Simulation summary

## Hg<sub>2</sub>SSe in P3m1, No. 156
PET-MAD-S 1.6 (machine-learned potential) results
cell volume: 111.8 Å³
number of formula units Z: 1
volume per atom: 27.95 Å³

## Nd<sub>3</sub>N<sub>2</sub>Cl in P6<sub>3</sub>/mmc, No. 194
vdW-DF3-opt2 results
cell volume (Z = 2): 229.9 Å³

## KNaGdTaO<sub>5</sub> in P4/nmm, No. 129
r²SCAN results
cell volume: 263.7 Å³
number of formula units Z: 2
volume per atom: 14.65 Å³

## CaNiF6 in R-3
r²SCAN+U results
cell volume (hexagonal axes): 306.7 Å³
number of formula units Z: 3

## RbPaF6 in Cmme
r²SCAN+rVV10 results
cell volume (Z = 4): 558.7 Å³
volume per atom: 17.46 Å³

## ZrSnO<sub>4</sub> in I4<sub>1</sub>/a, No. 88
rigid-ion Morse (force field) results
cell volume (24 atoms): 270.6 Å³

## Sc2AlBN4 in P-6m2
SevenNet-0 (machine-learned potential) results
cell volume: 92.36 Å³
number of atoms in the cell: 8
volume per atom: 11.55 Å³

## LiMg in Fd-3m, No. 227
r²SCAN results
cell volume (Z = 16): 677.8 Å³
volume per atom: 21.18 Å³